Calculated properties

AlB2-type zirconium diboride by PBE0 -> unit-cell volume (Z = 1) 30.45 Å³
ordered TaSi$_{0.5}$Ge$_{0.5}$ (space group Cmmm, orthorhombic) by PBEsol -> unit-cell volume (8 atoms) 127.3 Å³, volume per atom 15.91 Å³
Zn$_{5}$Ag (space group Cmmm, orthorhombic) by PBEsol -> unit-cell volume 172.7 Å³, number of formula units Z 2
Al$_{3}$Zn$_{2}$PdY$_{3}$ (space group P$\bar{6}$2m, hexagonal) by PBEsol -> unit-cell volume (9 atoms) 175.8 Å³
hexagonal tantalum disilicide by revPBE -> unit-cell volume 133.3 Å³, number of atoms in the cell 9, volume per atom 14.81 Å³
BiLaCaO$_{2}$F$_{4}$ (space group P3m1, trigonal) by PBE0 -> unit-cell volume (9 atoms) 135.6 Å³, volume per atom 15.07 Å³
VNbHfSrO$_{8}$ (space group Cm, monoclinic) by PBEsol -> unit-cell volume 381.9 Å³, number of atoms in the cell 24
IrRu$_{4}$ (space group I4/mmm, tetragonal) by PET-OMat-S (machine-learned potential) -> unit-cell volume (Z = 2) 139.5 Å³
Co2Pt8Be7Ga3 (space group P4/mmm) by r2SCAN -> unit-cell volume (Z = 1) 234.8 Å³, volume per atom 11.74 Å³
lithium chloride (LiCl) (space group F$\bar{4}$3m, cubic) by r²SCAN+D3(BJ) (remark: doubtful) -> unit-cell volume 157.7 Å³, number of atoms in the cell 8
Pt$_{2}$S$_{2}$SeTe (space group P1, triclinic) by HSE06+D3(BJ) -> unit-cell volume 112.1 Å³, number of formula units Z 1
arsenic triselenide (As$_{2}$Se$_{3}$) (space group P2$_{1}$/c, monoclinic) by PBE+D3(BJ) -> unit-cell volume (Z = 4) 478.8 Å³
Ga$_{3}$CuY$_{2}$Sr$_{2}$ (space group Pmm2, orthorhombic) by r2SCAN -> unit-cell volume (8 atoms) 215.6 Å³
Y2CuAs2 (space group P63/mmc) by r2SCAN -> unit-cell volume (Z = 2) 209.9 Å³
CdBaPF (space group P4/nmm, tetragonal) by r2SCAN -> unit-cell volume (Z = 2) 180.0 Å³, volume per atom 22.50 Å³
AlCu$_{3}$Zr$_{2}$ (space group Fmmm, orthorhombic) by r2SCAN -> unit-cell volume 757.0 Å³, number of formula units Z 8
NaLi2B2O4F (space group Amm2) by r2SCAN -> unit-cell volume (20 atoms) 202.2 Å³, volume per atom 10.11 Å³
ordered K$_{0.5}$Li$_{0.5}$OsO$_{3}$ (space group R3, rhombohedral) by r2SCAN -> unit-cell volume (hexagonal axes) 1210 Å³, number of atoms in the cell 90
InAu2Sb3 (space group Imm2) by PET-MAD-S 1.6 (machine-learned potential) -> unit-cell volume 336.6 Å³, number of formula units Z 2
GeSi4C5 (space group I-4m2) by PET-MAD-S 1.6+D3(BJ) (machine-learned potential) -> unit-cell volume 210.9 Å³, number of formula units Z 2
Cd$_{4}$TeS$_{2}$Se (space group Cm, monoclinic) by HSE06 -> unit-cell volume 458.9 Å³, number of formula units Z 2
MgCr2O4 (space group Fd-3m) by PBE -> unit-cell volume 590.2 Å³, number of formula units Z 8, volume per atom 10.54 Å³
NiCuAl2 (space group P4/mmm) by PBE -> unit-cell volume 50.65 Å³, number of atoms in the cell 4, volume per atom 12.66 Å³
CuGePSe (space group R3m, rhombohedral) by r2SCAN -> unit-cell volume (hexagonal axes, Z = 3) 244.0 Å³, volume per atom 20.33 Å³